1. La3YAs4 (No. 65): r2SCAN+rVV10 average Bader charge of La 1.67 e, average Bader charge of Y 1.84 e, average Bader charge of As -1.71 e
2. La8Ga2Bi (No. 12): r2SCAN average Bader charge of La 0.61 e, average Bader charge of Ga -1.63 e, average Bader charge of Bi -1.59 e
3. CdMnGeCl6 (No. 102): r2SCAN+U+rVV10 average Bader charge of Cd 1.24 e, average Bader charge of Mn 1.47 e, average Bader charge of Ge 1.22 e, average Bader charge of Cl -0.66 e
4. Pb2Mn3(HPO4)2(PO4)2 (No. 14): r2SCAN+U average Bader charge of Pb 1.54 e, average Bader charge of Mn 1.61 e, average Bader charge of H 0.67 e, average Bader charge of P 3.87 e, average Bader charge of O -1.55 e
5. PtAlIrO6 (No. 163): r2SCAN average Bader charge of Pt 1.74 e, average Bader charge of Al 2.59 e, average Bader charge of Ir 2.01 e, average Bader charge of O -1.06 e
6. LuNi4As2 (No. 136): r2SCAN average Bader charge of Lu 1.70 e, average Bader charge of Ni -0.06 e, average Bader charge of As -0.73 e
7. SrCu6Si2 (No. 123): r2SCAN average Bader charge of Sr 1.35 e, average Bader charge of Cu -0.10 e, average Bader charge of Si -0.36 e
8. La2RhGa3 (No. 8): r2SCAN average Bader charge of La 1.39 e, average Bader charge of Rh -1.29 e, average Bader charge of Ga -0.50 e
9. RbPd(SO4)2 (No. 2): r2SCAN average Bader charge of Rb 0.92 e, average Bader charge of Pd 1.26 e, average Bader charge of S 4.03 e, average Bader charge of O -1.28 e
10. ScPd9Al2 (No. 123): r2SCAN average Bader charge of Sc 1.66 e, average Bader charge of Pd -0.57 e, average Bader charge of Al 1.71 e
11. Au2Al (No. 62): r2SCAN average Bader charge of Au -0.99 e, average Bader charge of Al 1.97 e
12. RuOF2 (No. 71): r2SCAN+rVV10 average Bader charge of Ru 2.01 e, average Bader charge of O -0.82 e, average Bader charge of F -0.60 e
13. Ba2RhPt3Sb4 (No. 115): r2SCAN average Bader charge of Ba 1.31 e, average Bader charge of Rh -0.55 e, average Bader charge of Pt -1.03 e, average Bader charge of Sb 0.26 e
14. VMnRu (No. 156): r2SCAN average Bader charge of V 0.98 e, average Bader charge of Mn 0.20 e, average Bader charge of Ru -1.17 e
15. ScZrZn2 (No. 123): r2SCAN average Bader charge of Sc 1.44 e, average Bader charge of Zr 1.09 e, average Bader charge of Zn -1.27 e
16. VW2MnB4 (No. 25): r2SCAN average Bader charge of V 1.18 e, average Bader charge of W 0.75 e, average Bader charge of Mn 0.74 e, average Bader charge of B -0.85 e
17. antiperovskite La3SnC: r2SCAN average Bader charge of La 1.35 e, average Bader charge of Sn -2.03 e, average Bader charge of C -2.02 e
18. BaRh5Si3 (No. 63): r2SCAN average Bader charge of Ba 1.29 e, average Bader charge of Rh -0.65 e, average Bader charge of Si 0.65 e
19. C18H14ClN3O3 (No. 2): r2SCAN+rVV10 average Bader charge of C 0.25 e, average Bader charge of H 0.25 e, average Bader charge of O -1.24 e, average Bader charge of N -1.34 e, average Bader charge of Cl -0.25 e
20. V2IrC (No. 166): r2SCAN average Bader charge of V 1.37 e, average Bader charge of Ir -0.99 e, average Bader charge of C -1.74 e
21. BaAg5Sn2 (No. 71): r2SCAN average Bader charge of Ba 1.31 e, average Bader charge of Ag -0.26 e, average Bader charge of Sn -0.02 e
22. HfTe2 (No. 166): r2SCAN+rVV10 average Bader charge of Hf 1.82 e, average Bader charge of Te -0.91 e
23. Li6Ir2O7 (No. 2): r2SCAN average Bader charge of Li 0.90 e, average Bader charge of Ir 1.65 e, average Bader charge of O -1.24 e
24. C24H12I4N2 (P-1): r2SCAN+rVV10 average Bader charge of C 0.04 e, average Bader charge of H 0.07 e, average Bader charge of N -1.30 e, average Bader charge of I 0.20 e